Computed values

## CsCuSe in Cmcm
HSE06 results
lowest optical phonon frequency at Γ (imaginary shown as negative): 23.15 1/cm

## BaFeGe3 in I4mm
r²SCAN + spin-orbit coupling results
mL(Fe) with spins along the c direction: 0.046 Bohr magnetons

## Mg3Ge2 in P43212
r²SCAN results
ε″ (interband, 3 eV): 19
ε″ (interband, 5 eV): 4.8

## C6H3Br3 in C2/c
LDA results
orientationally averaged effective hole mass (harmonic average): 1.795 m₀

## WMoAuAl5 in Pmm2
PET-MAD-S 1.6 (machine-learned potential) results
lowest optical phonon frequency at Γ (imaginary shown as negative): 74.39 1/cm

## HOF in P212121, under 2 GPa
HSE06+D3 results
lowest optical phonon frequency at Γ (imaginary shown as negative): 83.73 1/cm

## RuVO4 in P-421m
r²SCANh results
largest local moment: 1.05 Bohr magnetons
Js: 0.00 T

## Y2Pt2Al in Immm
r²SCAN results
ε″ (interband, 3 eV): 7.0
ε″ (interband, 5 eV): 7.2

## FeRh4AuGa2 in P4/mmm, on the lattice of FeRh4CuGa2
MGGAC results
DOS near EF (about ±0.2 eV): 0.454 states/eV per atom
near-EF spin polarization: -58.29 %
max. atomic spin moment ms: 3.410 Bohr magnetons

## CaPd2Ge2 in I4/mmm
r²SCAN results
wavelength of the reflectance dip: 440 nm
reflectivity at the dip: 34 %

## Fe0.64Ni0.24Nb0.12 glass
r²SCAN results
remark: a learned potential made the glass
density (d): 8.152 g/cm3
average number of nearest neighbors per atom: 12.6
average bond length: 2.617 Å
energy of formation from the elements: 0.0798 eV atom⁻¹

## Mg2AuCu3 in R-3m
r²SCAN results
theoretical bandgap: 0.00 eV

## Cs4HClF2 in P2/m
r²SCAN + spin-orbit coupling results
valence-band spin splitting Δv: 0.00 meV
valence-band spin-splitting constant: 0.00 eV Å
CB spin splitting: 0.00 meV
conduction-band spin-splitting coefficient α: 0.00 eV Å

## BiPtF7 in P21/c
r²SCAN results
atomic volume: 14.8 Å³ per atom

## 2H delafossite CuAlO2, hole carriers
HSE06 + spin-orbit coupling results
S at carrier concentration 1e+18 cm⁻³ and T = 600 K: 885 μV K⁻¹
S at carrier concentration 1e+19 cm⁻³ and T = 600 K: 687 μV K⁻¹
S at carrier concentration 1e+20 cm⁻³ and T = 600 K: 488 μV K⁻¹
S at carrier concentration 1e+21 cm⁻³ and T = 600 K: 288 μV K⁻¹

## Nb0.9Hf0.1O2.45 in contact with monolayer WS2
r²SCAN with hybrid band edges results
remark: a learned potential made the glass; this method failed its lab check
VBO (barrier for holes): 3.264 eV